dipotassium ditelluride (Pbam, No. 55), -0.8% biaxial strain in the (001) plane by DD-PBE0 => calculated energy band gap 1.68 eV
Ca₂FeIrO₆ (C2/m, No. 12) by r²SCAN+U => average Bader charge of Ca 1.62 e, average Bader charge of Fe 1.91 e, average Bader charge of Ir 2.04 e, average Bader charge of O -1.20 e
Ag₄Ni₃Sb₂O₁₀ (C2/m, No. 12) by r²SCAN+U (remark: without LO-TO splitting) => highest optical phonon frequency at Γ 676 1/cm
Mo2RhPt (Pmmm) by vdW-DF-C09 (remark: doubtful: it includes the strain energy of another functional's geometry) => heat of formation -0.27 eV atom⁻¹
Ba₄N₂HBr (112̄0) surface (R3̄m, No. 166), 8.0 Å film by HISS => calculated minimum direct band gap 1.686 eV
D019 YMg₃ (P6₃/mmc, No. 194) by r2SCAN => density of states at the Fermi level 0.77 per eV per atom
Ga₂AlN₃ (Imm2, No. 44), Mg_Ga by r²SCAN with HSE06 band edges (remark: further charges may be stable) => acceptor ionization energy (0/-) 0.60 eV, (0/-) level's depth below the conduction band minimum 3.16 eV
GST124 (R3m, No. 160), holes in the valence band by HSE06+SOC => thermoelectric power (TEP) at 300 K with doping of 1e+18 per cubic centimetre 20 μV K⁻¹, thermoelectric power (TEP) at 300 K with doping of 1e+19 per cubic centimetre 51 μV K⁻¹, thermoelectric power (TEP) at 300 K with doping of 1e+20 per cubic centimetre 51 μV K⁻¹, thermoelectric power (TEP) at 300 K with doping of 1e+21 per cubic centimetre 16 μV K⁻¹